Zn4Se3S (P-43m) | DFT-PBE | energy of mixing from ZnSe and ZnS in the F-43m structure: 7.339 meV/atom
Zn4SeS3 (P-43m) | DFT-PBE | energy of mixing from ZnSe and ZnS in the F-43m structure: 8.034 meV/atom